Task: estimate the r²SCAN+rVV10 result for monoclinic C12N2Br2F8 (P2_1/c, #14).
Answer: hole eff. mass (b direction) 39 m₀

Q: What does r2SCAN meta-GGA give for TlPu3F10 (C2/m)?
A: The net magnetization is 1.07 μ_B/atom.

Q: What does r²SCAN and r²SCAN+rVV10 give for rhombohedral GeP2Se6 (R3, #146)?
A: The maximum Pockels coefficient r_max is 4.08 pm/V, the (n³r)_max is 74.5 pm/V and the maximum electro-optic figure of merit n³r/ε (ε along the field) is 9.63 pm/V.

Task: estimate the r²SCAN+rVV10 result for triclinic C7H11NO8Sr (P-1, #2).
Answer: stiffness coefficient c45 9.4 GPa, stiffness coefficient c46 0.0 GPa and stiffness coefficient c56 0.0 GPa

Q: What does HSE06 hybrid DFT give for rhombohedral GeNb2O6 (R3, #146)?
A: The calculated smallest direct gap is 3.10 eV and the calculated band gap including spin-orbit coupling is 3.02 eV.

Task: estimate the r2SCAN meta-GGA result for orthorhombic CuHf3O (Cmcm, #63).
Answer: R at λ = 450 nm 47 %, R at λ = 550 nm 49 %, R at λ = 633 nm 51 % and R at λ = 650 nm 51 %

Q: What does HISS give for WRu3Al2 (P4/mmm)?
A: The c33 is 470.4 GPa, the c44 is 141.8 GPa, the νH is 0.269, the longitudinal sound speed in the polycrystalline material is 6.392 km s⁻¹, the transverse elastic wave velocity in the polycrystal is 3.592 km s⁻¹ and the elastic Debye temperature θD is 499.0 K.

Task: estimate the r2SCAN meta-GGA result for tetragonal TiBeNa2S4 (I-4, #82).
Answer: convex hull distance ΔE_hull 87 meV per atom, cohesive energy (E_coh) 4.15 eV per atom and density ρ 2.17 g/cm³